First-principles data

compound; space group; method; result
MgSc₂HfO₆; R3; MACE-MPA-0 (machine-learned potential); conventional cell volume (hexagonal axes, 30 atoms) 356.1 Å³
Y₄BSe₂S; Cmmm; DFT-PBEsol; "unit cell volume (Z = 2) 345.1 Å³; volume per atom 21.57 Å³"
Pb₄AsPCl₂; P2/m; r2SCAN+rVV10; "conventional cell volume (8 atoms) 225.6 Å³; volume per atom 28.20 Å³"
ZrSn₂S₄Se₂; P3m1; r2SCAN+D3(BJ); "volume of the unit cell (9 atoms) 214.8 Å³; volume per atom 23.87 Å³"
CaSe; Pm-3m; PET-OMat-S+D3(BJ) (machine-learned potential); unit cell volume (2 atoms) 46.51 Å³
ZrAuAl; F-43m; DFT-r2SCAN; unit cell volume (Z = 4) 249.1 Å³
CaMgNH; P3m1; DFT-r2SCAN; "unit cell volume 55.72 Å³; number of formula units Z 1"
Li2ZrO3; Cmmm; DFT-PBEsol; "cell volume V 127.8 Å³; number of formula units Z 2"
Ni₂₆Pt₄Au₂GaGe₃₀B; Pm; DFT-r2SCAN; "cell volume V 887.7 Å³; number of formula units Z 1"
NaCuS; Pnma; DFT-HSE06; "volume of the conventional unit cell (12 atoms) 276.5 Å³; volume per atom 23.04 Å³"
HfZr2Fe4Co5; P1; PET-OMat-S (machine-learned potential); volume of the conventional unit cell (Z = 1) 162.2 Å³
NiAs₂S₄; P-1; r2SCAN+rVV10; volume of the conventional unit cell (Z = 2) 309.7 Å³
ordered In₀.₄Al₀.₆P₀.₆As₀.₄; Imm2; DFT-PBEsol; unit-cell volume (20 atoms) 464.9 Å³
Au₆TeSe₆; R-3m; r2SCAN+SOC; "cell volume V (hexagonal axes) 921.7 Å³; number of formula units Z 3"
ordered Al₀.₂₅In₀.₇₅P₀.₅As₀.₅; P1; DFT-r2SCAN; "unit-cell volume (16 atoms) 409.0 Å³; volume per atom 25.56 Å³"
MoMnFeAl; P4mm; DFT-PBEsol; cell volume V (4 atoms) 49.06 Å³
mu-Nb₆Ni₇; -; SevenNet-0 (machine-learned potential); volume of the conventional unit cell (hexagonal axes, 39 atoms) 544.9 Å³
AlB₂P₂As; Imm2; DFT-PBEsol; "unit-cell volume 178.7 Å³; number of atoms in the cell 12"
TlAlPSb; P3m1; PET-MAD-S 1.6 (machine-learned potential); "unit cell volume 112.1 Å³; number of formula units Z 1"
indium oxide; C2/m; SevenNet-0+D3(BJ) (machine-learned potential); unit cell volume (30 atoms) 376.3 Å³
Tl2Hf3Se4Br6; P-3; r2SCAN+rVV10; "cell volume (Z = 2) 880.5 Å³; volume per atom 29.35 Å³"
Hf2Si; I4/mcm; PET-OMat-S (machine-learned potential); "unit cell volume (Z = 4) 224.5 Å³; volume per atom 18.71 Å³"
molybdenum nitride trichloride; P-1; r2SCAN+D4; unit cell volume (Z = 4) 499.6 Å³
SrIn₄AgPd₂; Immm; SG4; "unit cell volume 348.6 Å³; number of atoms in the cell 16"